DFT results

| crystal | symmetry | method | average Bader charge of Tl [e] | average Bader charge of La [e] | average Bader charge of Sb [e] | average Bader charge of Se [e] |
|---|---|---|---|---|---|---|
| Tl3LaSb2Se6 | C2/m | r²SCAN+rVV10 | 0.54 | 1.81 | 1.04 | -0.92 |